Computed values

DFT-PBEsol predicts that ZrIr2Zn in Fm-3m has a volume of the conventional unit cell of 246.2 Å³ and a number of atoms in the cell of 16. DFT-PBEsol gives AlTaO₄ (aluminum tantalate) in Pbcn, #60 a volume of the conventional unit cell of 241.0 Å³ and a number of atoms in the cell of 24. PET-OMAD-S (machine-learned potential) predicts that Zn₃STe₂ in P3m1, #156 has a volume of the conventional unit cell of 300.2 Å³ and a number of atoms in the cell of 12. PET-OMat-S (machine-learned potential) predicts that PbSi₅N₈ in I-4, #82 has a volume of the conventional unit cell (Z = 2) of 306.0 Å³. DFT-r2SCAN gives CaAuAlSi₂ in I-4m2, #119 a volume of the conventional unit cell (10 atoms) of 186.6 Å³. r2SCAN+rVV10 gives ordered Mg₀.₈Cd₀.₂Te in P3m1, #156 a volume of the conventional unit cell of 673.4 Å³ and a number of atoms in the cell of 20. DFT-r2SCAN predicts that Hf₂ZnAl₃ in R-3m, #166 has a volume of the conventional unit cell (hexagonal axes, 18 atoms) of 302.0 Å³. MACE-MPA-0 (machine-learned potential) predicts that InAlPSb in P3m1, #156 has a volume of the conventional unit cell of 112.4 Å³ and a number of atoms in the cell of 4. PBE+U gives LuCo₂F₈ in I-42m, #121 a volume of the conventional unit cell (22 atoms) of 259.8 Å³ and a volume per atom of 11.81 Å³. DFT-r2SCAN gives SrScPt₂Ga₄ in Amm2, #38 a volume of the conventional unit cell of 298.1 Å³, a number of atoms in the cell of 16 and a volume per atom of 18.63 Å³. PET-MAD-S 1.6 (machine-learned potential) gives PdCu2Al in F-43m a volume of the conventional unit cell of 206.9 Å³ and a number of atoms in the cell of 16. DFT-r2SCAN gives In₂Al₂PAs₃ in R3m, #160 a volume of the conventional unit cell (hexagonal axes) of 598.3 Å³ and a number of formula units Z of 3. AM05 gives RbLiZnS₂ in I-4m2, #119 a volume of the conventional unit cell of 211.6 Å³ and a number of formula units Z of 2. r2SCAN+D3(BJ) gives ordered Hf₀.₇₅Ti₀.₂₅S₂ in R-3m, #166 a volume of the conventional unit cell (hexagonal axes) of 795.5 Å³ and a number of atoms in the cell of 36. r2SCAN+rVV10 gives C₂₀H₁₃ClO₃ in P-1, #2 a volume of the conventional unit cell of 745.2 Å³ and a number of atoms in the cell of 74. HSE03 gives TaNb₂Ru₆Pt₃ in C2/m, #12 a volume of the conventional unit cell of 349.7 Å³, a number of atoms in the cell of 24 and a volume per atom of 14.57 Å³.